compound; theory; remark; computed bandgap with tail states [eV]
amorphous 43.9MgO·40.5SiO₂·15.6Sc₂O₃; HSE06; a learned potential made the glass; 5.398
amorphous 52.8SiO₂·34.8MgO·12.4Y₂O₃; HSE06; a learned potential made the glass; 5.622
amorphous 52.9SiO₂·14.9La₂O₃·20.7SrO·11.5TiO₂; HSE06; a learned potential made the glass; 5.027
amorphous Si63Mg37 oxynitride with 21% N; HSE06; a learned potential made the glass; 4.396
a-Si₀.₃₈Al₀.₃₃La₀.₂₉O₁.₄₉₅N₀.₁₃; HSE06; a learned potential made the glass; 4.615
amorphous 55Al₂O₃·25.2Ta₂O₅·19.8SiO₂; r2SCAN; a learned potential made the glass; 3.850
amorphous 95SiO₂·5TiO₂; HSE06; a learned potential made the glass; 5.724